Simulation summary

Formula, Space group, Method, "Electrons per atom (filled shells, K 3p)", "Band centre from the valence band top (filled shells, K 3p) [eV]", "Electrons per atom (filled shells, Cd 4d)", "Band centre from the valence band top (filled shells, Cd 4d) [eV]", "Electrons per atom (filled shells, Co 3d)", "Band centre from the valence band top (filled shells, Co 3d) [eV]"
KCdCoCl₅, C2/c, r²SCAN+U+rVV10, 6.0, -11.43, 10, -6.73, 7.2, -2.75